According to r2SCAN meta-GGA, Rb3BiO3 (space group P213, no. 198) has a per-axis rms displacement of Rb atoms from equilibrium at 0 K of 0.053 Å, a per-axis rms displacement of Bi atoms from equilibrium at 0 K of 0.038 Å and a per-axis rms displacement of O atoms from equilibrium at 0 K of 0.073 Å.
At the r2SCAN+rVV10 level, ZnBeTe2 (space group I-42d, no. 122) shows a per-axis rms displacement of Zn atoms from equilibrium at 0 K of 0.048 Å, a per-axis rms displacement of Be atoms from equilibrium at 0 K of 0.071 Å and a per-axis rms displacement of Te atoms from equilibrium at 0 K of 0.037 Å.